HSE06 hybrid DFT predicts that Na$_3$PO$_4$ (I$\bar{4}$2m) has a volume of 13.6 Å³/atom. r2SCAN meta-GGA gives KAsO$_2$ (Ibam) an energy above competing phases of 37 meV/atom.